Calculated properties

monoclinic CaAl2O4 (monocalcium aluminate) (P21/m) was studied in AM05, where its cell volume equals 145.3 Å³, its number of formula units Z equals 2 and its volume per atom equals 10.38 Å³. SrAg4P2 (R-3m) was studied in PET-OMat-S (machine-learned potential), where its unit-cell volume (hexagonal axes) equals 422.9 Å³, its number of atoms in the cell equals 21 and its volume per atom equals 20.14 Å³. tetragonal Pb2S2SeZn (I-4m2) was studied in PET-OMAD-S (machine-learned potential), where its volume of the unit cell (12 atoms) equals 350.2 Å³. MnGe4Se5 (I4) was studied in r²SCAN, where its cell volume (20 atoms) equals 450.8 Å³. Within SevenNet-0 (machine-learned potential), trigonal Mn-Fe-Pt-Co compound MnFePtCo9 (P3m1) is found to have a unit-cell volume of 136.2 Å³ and a number of atoms in the cell of 12. tetragonal HgK2SiTe4 (I-42m) was studied in r²SCAN, where its unit cell volume (16 atoms) equals 540.9 Å³ and its volume per atom equals 33.81 Å³. Within r²SCAN, rhombohedral Mg-Pd-Cd compound Mg4Pd3Cd (R-3m) is found to have a unit cell volume (hexagonal axes) of 403.1 Å³ and a number of atoms in the cell of 24. trigonal B4N4Zn (P-3m1) was studied in r²SCAN+rVV10, where its unit-cell volume equals 91.80 Å³ and its number of atoms in the cell equals 9.